formula  space group  case  theory  remark  result
DyCdGa  P-62m  holes  hybrid DFT (HSE06)  -  Seebeck coefficient S at T = 600 K and doping concentration 1e+18 cm⁻³ -19 uV/K; Seebeck coefficient S at T = 600 K and doping concentration 1e+19 cm⁻³ -19 uV/K; Seebeck coefficient S at T = 600 K and doping concentration 1e+20 cm⁻³ -19 uV/K; Seebeck coefficient S at T = 600 K and doping concentration 1e+21 cm⁻³ 27 uV/K
wurtz-kesterite Li<sub>2</sub>ZnSnSe<sub>4</sub>  -  n-type carriers  HSE06+SOC  -  Seebeck coefficient S at T = 600 K and doping concentration 1e+18 cm⁻³ -492 uV/K; Seebeck coefficient S at T = 600 K and doping concentration 1e+19 cm⁻³ -304 uV/K; Seebeck coefficient S at T = 600 K and doping concentration 1e+20 cm⁻³ -175 uV/K; Seebeck coefficient S at T = 600 K and doping concentration 1e+21 cm⁻³ -88 uV/K
monoclinic Sr<sub>5</sub>CaSe<sub>6</sub>  C2/m  n-type carriers  HSE06+SOC  -  Seebeck coefficient S at T = 600 K and doping concentration 1e+18 cm⁻³ -575 uV/K; Seebeck coefficient S at T = 600 K and doping concentration 1e+19 cm⁻³ -378 uV/K; Seebeck coefficient S at T = 600 K and doping concentration 1e+20 cm⁻³ -190 uV/K; Seebeck coefficient S at T = 600 K and doping concentration 1e+21 cm⁻³ -53 uV/K
monoclinic NbSeBr<sub>3</sub>  P2/c  holes  r2SCAN+SOC  The undoped crystal's own electrons and holes change the coefficient by 10 μV/K or more up to 10¹⁹ per cm³ at 900 K, and the second set's often at heavier doping and lower temperature too. Those values hang on the gap, and on giving electrons and holes the same relaxation time. r2SCAN usually makes a gap too narrow. HSE06 gives these bands a gap of 1.68 eV  Seebeck coefficient S at T = 600 K and doping concentration 1e+18 cm⁻³ 678 uV/K; Seebeck coefficient S at T = 600 K and doping concentration 1e+19 cm⁻³ 482 uV/K; Seebeck coefficient S at T = 600 K and doping concentration 1e+20 cm⁻³ 286 uV/K; Seebeck coefficient S at T = 600 K and doping concentration 1e+21 cm⁻³ 103 uV/K
tetragonal ZnGaAlTe<sub>4</sub>  I-4  n-type carriers  r2SCAN+SOC  -  Seebeck coefficient S at T = 600 K and doping concentration 1e+18 cm⁻³ -477 uV/K; Seebeck coefficient S at T = 600 K and doping concentration 1e+19 cm⁻³ -283 uV/K; Seebeck coefficient S at T = 600 K and doping concentration 1e+20 cm⁻³ -126 uV/K; Seebeck coefficient S at T = 600 K and doping concentration 1e+21 cm⁻³ -65 uV/K
trigonal bismuth telluride (Bi<sub>2</sub>Te<sub>3</sub>)  P-3m1  n-type carriers  r2SCAN+SOC  The undoped crystal's own electrons and holes change the coefficient by 10 μV/K or more up to 10¹⁸ per cm³ at 300 K, up to 10¹⁹ at 600 K and up to 10²⁰ at 900 K, and the second set's often at heavier doping and lower temperature too. Those values hang on the gap, and on giving electrons and holes the same relaxation time. r2SCAN usually makes a gap too narrow. HSE06 gives these bands a gap of 0.11 eV  Seebeck coefficient S at T = 600 K and doping concentration 1e+18 cm⁻³ -50 uV/K; Seebeck coefficient S at T = 600 K and doping concentration 1e+19 cm⁻³ -91 uV/K; Seebeck coefficient S at T = 600 K and doping concentration 1e+20 cm⁻³ -74 uV/K
hexagonal ordered WSe<sub>0.5</sub>S<sub>1.5</sub>  P-6m2  n-type carriers  HSE06+SOC  -  Seebeck coefficient S at T = 600 K and doping concentration 1e+18 cm⁻³ -626 uV/K; Seebeck coefficient S at T = 600 K and doping concentration 1e+19 cm⁻³ -428 uV/K; Seebeck coefficient S at T = 600 K and doping concentration 1e+20 cm⁻³ -236 uV/K; Seebeck coefficient S at T = 600 K and doping concentration 1e+21 cm⁻³ -93 uV/K
Ga2GeS  I-42d  electrons  r2SCAN+SOC  -  Seebeck coefficient S at T = 600 K and doping concentration 1e+18 cm⁻³ -292 uV/K; Seebeck coefficient S at T = 600 K and doping concentration 1e+19 cm⁻³ -143 uV/K; Seebeck coefficient S at T = 600 K and doping concentration 1e+20 cm⁻³ -132 uV/K